Calculated properties

r²SCAN predicts that YbZrAs2 (space group R-3m) has a n(As 4p) per atom summed over filled states of 3.8 and a centre of gravity of the occupied As 4p states with respect to the Fermi energy of -2.91 eV.
r²SCAN gives Heusler CuAuZn2 (space group Fm-3m) a n(Cu 3d) per atom summed over filled states of 9.8, a centre of gravity of the occupied Cu 3d states with respect to the Fermi energy of -3.17 eV, a n(Au 5d) per atom summed over filled states of 9.8, a centre of gravity of the occupied Au 5d states with respect to the Fermi energy of -5.51 eV, a n(Zn 3d) per atom summed over filled states of 10 and a centre of gravity of the occupied Zn 3d states with respect to the Fermi energy of -7.86 eV.